DFT results

Li2 Lu1 S4 Y1 (space group #119) by hybrid DFT (HSE06) -> electron band mass 0.36 m0